| Compound | Space group | Method | Remark | Result |
|---|---|---|---|---|
| Nb2CN | P4/mmm | PET-OMat-S (machine-learned potential) | - | unit cell volume 44.99 Å³; number of atoms in the cell 4 |
| NiPt | Pmma | CHGNet 0.3.0 (machine-learned potential) | - | volume of the conventional unit cell (4 atoms) 53.39 Å³ |
| InAlI₄ | I4₁/a | r2SCAN+rVV10 | - | volume of the conventional unit cell 966.2 Å³; number of atoms in the cell 24 |
| RhHf | Pm-3m | MACE-MPA-0 (machine-learned potential) | - | cell volume V (2 atoms) 35.06 Å³ |
| GeHf3O8 | R3m | AM05 | - | cell volume V (hexagonal axes, Z = 3) 987.6 Å³; volume per atom 27.43 Å³ |
| SnSiO₄ | P6₃mc | SevenNet-0+D3(BJ) (machine-learned potential) | - | unit-cell volume 272.4 Å³; number of atoms in the cell 12; volume per atom 22.70 Å³ |
| BaSr₂Bi₂ | P3̄m1 | PBEsol+D3 | doubtful: it relaxed to a cell whose proportions differ from the given one's by over 8% | volume of the conventional unit cell (5 atoms) 204.9 Å³; volume per atom 40.98 Å³ |
| bismuth trisulfide | P31c | PET-OMAD-S (machine-learned potential) | - | unit cell volume 498.6 Å³; number of atoms in the cell 20 |
| Fe3Pd4 | C2/m | DFT-r2SCAN | - | cell volume V 195.2 Å³; number of atoms in the cell 14 |
| K₈NaLi₃P₄ | Imm2 | DFT-PBEsol | - | cell volume (32 atoms) 885.5 Å³ |
| dicalcium cuprate | Immm | r2SCAN+U | - | volume of the conventional unit cell (Z = 2) 149.2 Å³; volume per atom 12.43 Å³ |
| alpha-Y2Si2O7 | P-1 | DFT-r2SCAN | - | unit cell volume 525.8 Å³; number of formula units Z 4; volume per atom 11.95 Å³ |
| InGa₃AsSb₃ | Cm | DFT-HSE06 | - | unit cell volume 373.2 Å³; number of atoms in the cell 16 |
| BaCdCu2Zn | I-4m2 | SevenNet-l3i5 (machine-learned potential) | - | volume of the unit cell 223.5 Å³; number of atoms in the cell 10 |
| ZnSi₂PN₅ | P2₁ | DFT-r2SCAN | - | unit cell volume 384.5 Å³; number of formula units Z 4 |
| Ga₂Al₃P₂Sb₃ | R3m | DFT-HSE06 | - | unit cell volume (hexagonal axes) 763.4 Å³; number of atoms in the cell 30 |
| SnIF | Pnma | r2SCAN+rVV10 | - | volume of the conventional unit cell 343.0 Å³; number of formula units Z 4 |
| Cd₄HgS₂Te₃ | Cm | DFT-r2SCAN | - | unit cell volume (20 atoms) 622.1 Å³ |
| TmSeO₃Cl | Pnma | DFT-PBEsol | - | conventional cell volume (Z = 4) 426.4 Å³ |
| RbSm₂CuSe₄ | Cmcm | DFT-r2SCAN | - | unit cell volume (32 atoms) 881.0 Å³ |
| Si₂GeSn | P6̄m2 | DFT (LDA) | - | volume of the unit cell 187.0 Å³; number of atoms in the cell 8 |
| Ga₂TeS | P6₃mc | r2SCAN+D3(BJ) | - | cell volume V 207.2 Å³; number of formula units Z 2; volume per atom 25.90 Å³ |
| ruthenium monoboride | P6₃/mmc | DFT (LDA) | - | volume of the unit cell 39.51 Å³; number of atoms in the cell 4 |
| SnWMoTe6 | Cm | optB88-vdW | - | unit cell volume 515.4 Å³; number of formula units Z 2 |
| Sb2GaAs3 | P3m1 | SevenNet-l3i5 (machine-learned potential) | - | unit cell volume (12 atoms) 390.6 Å³ |
| ZnTe | F-43m | DFT (LDA) | - | volume of the conventional unit cell 213.1 Å³; number of atoms in the cell 8 |
| cubic perovskite BZO | - | r2SCAN+D3(BJ)-ATM | - | cell volume V (5 atoms) 73.91 Å³ |
| PtCoOSe | R3m | CHGNet 0.3.0 (machine-learned potential) | - | unit-cell volume (hexagonal axes, 12 atoms) 177.3 Å³; volume per atom 14.78 Å³ |
| AuCdSn | F4̄3m | DFT-r2SCAN | - | cell volume V (12 atoms) 281.5 Å³ |
| TiTa₂Fe₃ | P4/mmm | DFT-r2SCAN | - | conventional cell volume 83.94 Å³; number of formula units Z 1 |
| CuV₃N₂ | P6̄m2 | DFT-r2SCAN | - | conventional cell volume (6 atoms) 60.66 Å³ |
| wurtzite SiGe | P63mc | PET-OMAD-S (machine-learned potential) | - | unit cell volume 84.76 Å³; number of formula units Z 2 |